Computed values

compound; space group; method; result
Ti2W3; R-3m; DFT (r2SCAN); "volume of the unit cell (hexagonal axes) 239.2 Å³; number of atoms in the cell 15"
Si2H4O2SSe; Pc; HSE06+D3; "volume of the unit cell 292.8 Å³; number of atoms in the cell 20"
Na3GaS3; P21/c; hybrid DFT (HSE06); volume of the unit cell (Z = 4) 637.8 Å³
Zn2SSe; P3m1; PET-OMAD-S (machine-learned potential); "volume of the unit cell 83.06 Å³; number of formula units Z 1"